Calculated properties

Compound, Space group, System, Theory, Result
Mo6Fe11C5, #12, -, "r2SCAN+DMFT at 600 K with a fixed double counting, paramagnetic, with an assumed rate for phonons", electrical resistivity at 600 K from dynamical mean-field theory 92 uOhm cm; Seebeck coefficient S at T = 600 K from dynamical mean-field theory 1 uV/K
Ta2VCo20B6, #225, "double counting: fixed, bands: r2scan, kelvin: 600", "r2SCAN+DMFT at 600 K with a fixed double counting, paramagnetic, with an assumed rate for phonons", electrical resistivity at 600 K from dynamical mean-field theory 98 uOhm cm